formula	symmetry	theory	result
Ca3Cu2Sn3	Cmcm	r²SCAN	cell volume 770.2 Å³; number of formula units Z 4
rhombohedral GaV4Se8	-	GGA-PBE	cell volume (hexagonal axes) 798.7 Å³; number of atoms in the cell 39
CrGa31Sb24As8	Cm	r2SCAN+rVV10	cell volume 3438 Å³; number of formula units Z 2
Al2O3	R-3	r²SCAN	cell volume (hexagonal axes, Z = 18) 892.8 Å³
LiSrGaH6	F-43m	r²SCAN	cell volume (36 atoms) 400.0 Å³
SrInClBr2	P21/m	GGA-PBEsol	cell volume 323.7 Å³; number of atoms in the cell 10; volume per atom 32.37 Å³
δ-diyttrium trisulfide	-	HSE	cell volume 712.2 Å³; number of formula units Z 6
B1 lanthanum monosulphide	-	r²SCAN	cell volume (8 atoms) 204.2 Å³; volume per atom 25.52 Å³
Ga3BN3P	P3m1	r²SCAN	cell volume 92.66 Å³; number of formula units Z 1
Ca7Nb2O12	P2/c	r²SCAN	cell volume 566.2 Å³; number of atoms in the cell 42
FeCoSi	Pnma	r²SCAN	cell volume 132.6 Å³; number of atoms in the cell 12; volume per atom 11.05 Å³
VMnAl	I4mm	DFT-LDA	cell volume (Z = 2) 72.11 Å³
fcc elemental rhodium	-	MACE-MPA-0 (machine-learned potential)	cell volume (4 atoms) 56.60 Å³; volume per atom 14.15 Å³
Zn2SeTe	P3m1	MACE-MPA-0 (machine-learned potential)	cell volume 106.9 Å³; number of atoms in the cell 4; volume per atom 26.71 Å³
TiPtSi2	Pmn21	MACE-MPA-0 (machine-learned potential)	cell volume 114.7 Å³; number of formula units Z 2
W2Al	I4/mcm	PET-OMat-S (machine-learned potential)	cell volume 187.0 Å³; number of atoms in the cell 12
SrIrF6	R-3	HSE	cell volume (hexagonal axes, Z = 3) 461.0 Å³
YRuBi	F-43m	GGA-PBE	cell volume 295.4 Å³; number of formula units Z 4; volume per atom 24.61 Å³
CaPdRhGeP	C2	GGA-PBEsol	cell volume (Z = 2) 169.1 Å³; volume per atom 16.91 Å³
WN2Cl4	I4/m	r2SCAN+U+rVV10	cell volume (Z = 2) 312.9 Å³; volume per atom 22.35 Å³
Zr2ZnIn	Pmmm	r²SCAN	cell volume (Z = 1) 80.70 Å³
B2Al5As4Sb3	R3m	DFT-LDA	cell volume (hexagonal axes) 923.2 Å³; number of formula units Z 3; volume per atom 21.98 Å³
KBeMnSe3	Cmcm	r²SCAN	cell volume 552.2 Å³; number of formula units Z 4
MgGeZn3O5	Imm2	HISS	cell volume (20 atoms) 250.4 Å³; volume per atom 12.52 Å³
SrZn5	P6/mmm	HISS	cell volume (6 atoms) 112.9 Å³
SrMoO3 (strontium molybdenum trioxide)	Imma	r²SCAN	cell volume (20 atoms) 251.6 Å³
In3AlNSb3	P3m1	HSE	cell volume 226.6 Å³; number of formula units Z 1
CaPdRuSi2	F222	HSE	cell volume (Z = 4) 335.8 Å³
Ti2CdPb	P4/mmm	PET-OMAD-S (machine-learned potential)	cell volume 75.30 Å³; number of atoms in the cell 4
La2Pd6Sn	P-3m1	r²SCAN	cell volume (9 atoms) 180.2 Å³
NaSr2Y2Ge2O8(AsO4)	I41/acd	HSE	cell volume (Z = 8) 2235 Å³
HfPtZn2	Fm-3m	r²SCAN	cell volume 244.8 Å³; number of atoms in the cell 16